Calculated properties

Within r2SCAN, LuScCoSi2 (C2/m, #12) is found to have an energy above hull of 16 meV/atom, a cohesive energy of 5.28 eV/atom, a states at Fermi level of 0.45 per eV per atom, an unenhanced Sommerfeld coefficient of 5.35 mJ/(mol K²) and a density of 6.66 g/cm³. Zr4IrSi (P4/mcc, #124) was studied in r2SCAN, where its energy above hull equals 76 meV/atom, its cohesive energy equals 6.48 eV/atom, its states at Fermi level equals 1.07 per eV per atom, its unenhanced Sommerfeld coefficient equals 15.18 mJ/(mol K²), its density equals 8.14 g/cm³ and its formation energy with spin-orbit coupling equals -0.727 eV/atom. BaRhSb (P2_1/c, #14) was studied in r²SCAN+rVV10, where its energy above hull equals 0.0 meV/atom, its cohesive energy equals 4.53 eV/atom, its states at Fermi level equals 0.25 per eV per atom, its unenhanced Sommerfeld coefficient equals 1.80 mJ/(mol K²), its density equals 7.16 g/cm³ and its formation energy with spin-orbit coupling equals -0.910 eV/atom. Within r2SCAN, Ca2Pd2Al3 (C2/m, #12) is found to have an energy above hull of 1 meV/atom, a cohesive energy of 4.03 eV/atom, a states at Fermi level of 0.36 per eV per atom, an unenhanced Sommerfeld coefficient of 5.95 mJ/(mol K²) and a density of 4.34 g/cm³. Within r2SCAN, Ni5PtAl2 (Pbam, #55) is found to have an energy above hull of 8 meV/atom, a cohesive energy of 5.02 eV/atom, a states at Fermi level of 0.48 per eV per atom, an unenhanced Sommerfeld coefficient of 9.12 mJ/(mol K²), a density of 9.65 g/cm³ and a formation energy with spin-orbit coupling of -0.497 eV/atom. Within r2SCAN, V2Cu3Ga8 (I-43d) is found to have an energy above hull of 0.0 meV/atom, a cohesive energy of 3.59 eV/atom, a states at Fermi level of 0.22 per eV per atom, an unenhanced Sommerfeld coefficient of 6.9 mJ/(mol K²) and a density of 7.06 g/cm³. Within r²SCAN+rVV10, BaSrAs2 (Cm, #8) is found to have an energy above hull of 88 meV/atom, a cohesive energy of 3.79 eV/atom, a states at Fermi level of 0.02 per eV per atom, an unenhanced Sommerfeld coefficient of 0.20 mJ/(mol K²) and a density of 5.04 g/cm³. CrMn4Co3 (P4/mmm, #123) was studied in r2SCAN, where its energy above hull equals 46 meV/atom, its cohesive energy equals 3.96 eV/atom, its states at Fermi level equals 0.56 per eV per atom, its unenhanced Sommerfeld coefficient equals 10.56 mJ/(mol K²) and its density equals 7.74 g/cm³. Within r2SCAN, V6Sn2C (P-62m, #189) is found to have an energy above hull of 105 meV/atom, a cohesive energy of 4.88 eV/atom, a states at Fermi level of 0.44 per eV per atom, an unenhanced Sommerfeld coefficient of 9.36 mJ/(mol K²), a density of 7.08 g/cm³ and a formation energy with spin-orbit coupling of -0.200 eV/atom. Within r²SCAN+rVV10, InSn2Bi (R3m) is found to have an energy above hull of 127 meV/atom, a cohesive energy of 2.92 eV/atom, a states at Fermi level of 0.44 per eV per atom, an unenhanced Sommerfeld coefficient of 4.20 mJ/(mol K²), a density of 7.67 g/cm³ and a formation energy with spin-orbit coupling of 0.113 eV/atom. YCuAs2 (I4/mmm, #139) was studied in r2SCAN, where its energy above hull equals 17 meV/atom, its cohesive energy equals 4.36 eV/atom, its states at Fermi level equals 0.19 per eV per atom, its unenhanced Sommerfeld coefficient equals 1.76 mJ/(mol K²) and its density equals 6.69 g/cm³. Within r2SCAN, Zr2ZnGa (P21/m) is found to have an energy above hull of 45 meV/atom, a cohesive energy of 4.41 eV/atom, a states at Fermi level of 0.79 per eV per atom, an unenhanced Sommerfeld coefficient of 7.40 mJ/(mol K²) and a density of 6.94 g/cm³. Within r2SCAN, Y10Ge3As3 (P-62m, #189) is found to have an energy above hull of 49 meV/atom, a cohesive energy of 4.94 eV/atom, a states at Fermi level of 0.57 per eV per atom, an unenhanced Sommerfeld coefficient of 21.3 mJ/(mol K²) and a density of 5.62 g/cm³. SrCa2LaIn4 (R-3m, #166) was studied in r2SCAN, where its energy above hull equals 14 meV/atom, its cohesive energy equals 3.02 eV/atom, its states at Fermi level equals 0.57 per eV per atom, its unenhanced Sommerfeld coefficient equals 10.80 mJ/(mol K²) and its density equals 5.25 g/cm³. Within r2SCAN, GdFe2Ge2 (I4/mmm) is found to have an energy above hull of 0.0 meV/atom, a cohesive energy of 4.67 eV/atom, a states at Fermi level of 0.34 per eV per atom, an unenhanced Sommerfeld coefficient of 4.00 mJ/(mol K²) and a density of 8.14 g/cm³. Zr4NbPd3 (P4/mmm, #123) was studied in r2SCAN, where its energy above hull equals 91 meV/atom, its cohesive energy equals 5.62 eV/atom, its states at Fermi level equals 0.92 per eV per atom, its unenhanced Sommerfeld coefficient equals 17.44 mJ/(mol K²) and its density equals 8.51 g/cm³. YbAu (Pnma, #62) was studied in r2SCAN, where its energy above hull equals 0.0 meV/atom, its cohesive energy equals 3.67 eV/atom, its states at Fermi level equals 0.79 per eV per atom, its unenhanced Sommerfeld coefficient equals 3.72 mJ/(mol K²), its density equals 12.82 g/cm³ and its formation energy with spin-orbit coupling equals -0.980 eV/atom. Mn3Au5 (P4/mmm, #123) was studied in r2SCAN, where its energy above hull equals 2 meV/atom, its cohesive energy equals 3.66 eV/atom, its states at Fermi level equals 0.33 per eV per atom, its unenhanced Sommerfeld coefficient equals 6.24 mJ/(mol K²), its density equals 14.31 g/cm³ and its formation energy with spin-orbit coupling equals -0.329 eV/atom. Y2Fe3Sn5 (C2/m, #12) was studied in r2SCAN, where its energy above hull equals 213 meV/atom, its cohesive energy equals 4.02 eV/atom, its states at Fermi level equals 0.42 per eV per atom, its unenhanced Sommerfeld coefficient equals 10.0 mJ/(mol K²), its density equals 7.38 g/cm³ and its formation energy with spin-orbit coupling equals -0.171 eV/atom. Ca2IrZn3 (P6_3/mmc, #194) was studied in r2SCAN, where its energy above hull equals 0.0 meV/atom, its cohesive energy equals 3.05 eV/atom, its states at Fermi level equals 0.58 per eV per atom, its unenhanced Sommerfeld coefficient equals 8.16 mJ/(mol K²), its density equals 7.00 g/cm³ and its formation energy with spin-orbit coupling equals -0.430 eV/atom. SrLaRh2O6 (Pmn2_1, #31) was studied in r2SCAN, where its energy above hull equals 2 meV/atom, its cohesive energy equals 5.49 eV/atom, its states at Fermi level equals 0.39 per eV per atom, its unenhanced Sommerfeld coefficient equals 9.1 mJ/(mol K²) and its density equals 7.12 g/cm³. Within r2SCAN, CrMn2Fe (P4/mmm, #123) is found to have an energy above hull of 52 meV/atom, a cohesive energy of 3.60 eV/atom, a states at Fermi level of 0.48 per eV per atom, an unenhanced Sommerfeld coefficient of 4.48 mJ/(mol K²) and a density of 7.26 g/cm³. Within r2SCAN, V2RhPd (P4/mmm, #123) is found to have an energy above hull of 52 meV/atom, a cohesive energy of 5.04 eV/atom, a states at Fermi level of 0.67 per eV per atom, an unenhanced Sommerfeld coefficient of 6.32 mJ/(mol K²) and a density of 9.33 g/cm³. Within r2SCAN, Y3Ir2Ga2 (Pbcm) is found to have an energy above hull of 0.0 meV/atom, a cohesive energy of 5.52 eV/atom, a states at Fermi level of 0.53 per eV per atom, an unenhanced Sommerfeld coefficient of 8.75 mJ/(mol K²), a density of 8.92 g/cm³ and a formation energy with spin-orbit coupling of -0.900 eV/atom.